With r²SCAN+rVV10, we obtain for Rb₃NpPu₃S₈ (R3̄m, no. 166) a Np–S nearest-neighbor distance of 2.72 Å, a Pu–S nearest-neighbor distance of 2.80 Å and a Rb–S nearest-neighbor distance of 3.34 Å.
Calculations on Mg₈PtIn₂ (Immm, no. 71) with DFT (r2SCAN) yield a Mg–Pt nearest-neighbor distance of 2.61 Å, a Mg–In nearest-neighbor distance of 2.97 Å and a shortest Mg–Mg distance of 3.03 Å.
Calculations on ZrTi₂Ni₃PdAs₄ (Pm, no. 6) with DFT (r2SCAN) yield a Ni–As nearest-neighbor distance of 2.31 Å, a Pd–As nearest-neighbor distance of 2.47 Å, a Ti–As nearest-neighbor distance of 2.62 Å and a Zr–As nearest-neighbor distance of 2.62 Å.
With r²SCAN+rVV10, we obtain for BaAuBi2 (Cmcm) an Au–Bi nearest-neighbor distance of 2.80 Å and a Ba–Bi nearest-neighbor distance of 3.67 Å.
Calculations on Sn₂P (Cmcm, no. 63) with DFT (r2SCAN) yield a Sn–P nearest-neighbor distance of 2.72 Å.
Calculations on TaFe4Rh (F-43m) with DFT (r2SCAN) yield a shortest Fe–Fe distance of 2.39 Å, a Fe–Rh nearest-neighbor distance of 2.81 Å and a Ta–Fe nearest-neighbor distance of 2.81 Å.
With r²SCAN+rVV10, we obtain for Na6SnI8 (Fm-3m) a Na–I nearest-neighbor distance of 3.19 Å and a Sn–I nearest-neighbor distance of 3.19 Å.
With r²SCAN+rVV10, we obtain for SbAs₂ (C2/m, no. 12) a shortest As–As distance of 2.44 Å and a Sb–As nearest-neighbor distance of 2.68 Å.